Computed values

According to r2SCAN, VFeSb (space group No. 216) has a conventional cell volume of 190.3 Å³ and a number of atoms in the cell of 12.
At the PBEsol level, TiCu$_{2}$Al (space group No. 99) shows a conventional cell volume (Z = 1) of 53.58 Å³ and a volume per atom of 13.39 Å³.
According to RPBE, Pb$_{2}$SbCl (space group No. 156) has a unit cell volume of 160.2 Å³, a number of atoms in the cell of 4 and a volume per atom of 40.06 Å³.
According to r²SCAN+D4, SrGa2O4 (space group P21/c) has a volume of the unit cell (56 atoms) of 795.2 Å³.
At the r2SCAN level, Mg8Ni4B (space group Fd-3m) shows a unit-cell volume (Z = 8) of 1669 Å³.
According to r2SCAN, TaVMoRu (space group P4mm) has a unit cell volume (Z = 1) of 60.20 Å³ and a volume per atom of 15.05 Å³.
According to PBE, AuCu$_{7}$O$_{4}$ (space group No. 12) has a conventional cell volume (24 atoms) of 337.2 Å³.
At the r²SCAN+D3(BJ) level, CaAgAs (space group No. 216) shows a unit cell volume of 272.6 Å³ and a number of formula units Z of 4.
At the PET-OMat-S (machine-learned potential) level, Co$_{4}$Ni (space group No. 71) shows a unit cell volume (10 atoms) of 108.2 Å³.
At the r2SCAN level, Y$_{3}$Co$_{2}$Ga$_{4}$ (space group No. 12) shows a volume of the conventional unit cell (Z = 2) of 350.8 Å³.
According to r2SCAN, LaPd$_{2}$Ga$_{2}$ (space group No. 129) has a conventional cell volume of 196.1 Å³ and a number of formula units Z of 2.
According to PBEsol, Al$_{2}$In$_{2}$SbTe$_{3}$ (space group No. 44) has a volume of the conventional unit cell of 422.0 Å³, a number of formula units Z of 2 and a volume per atom of 26.37 Å³.